First-principles data

We ran DFT-PBEsol on PbSnSeTe (P4mm, #99) (-1.5% uniaxial deformation along [001]) and found that its longitudinal stress in uniaxial tension (+) or compression (−) is -1.554 GPa.